Simulation summary

## tetragonal Ba2 F6 Zn1 (#139), O_F defect, 4c position, (x, y, z) = (0, 0.5, 0)
r²SCAN with HSE06 band edges results
number of unpaired spins in charge state +1: 0.00
number of unpaired spins in charge state 0: 1
number of unpaired spins in charge state -1: 0.00

## triclinic Ba1 P10 Si7 (#1), Pᵢ defect
r²SCAN with HSE06 band edges results
remark: further charges may be stable
number of unpaired spins in charge state +3: 0.00
number of unpaired spins in charge state +2: 1
number of unpaired spins in charge state +1: 0.00